Simulation summary

ScTa3O9 in Pmc21
functional: r2SCAN meta-GGA
unit cell volume (52 atoms): 645.8 Å³

Mg2HgTe3 in Fdd2
functional: r2SCAN meta-GGA
unit cell volume: 3295 Å³
number of atoms in the cell: 96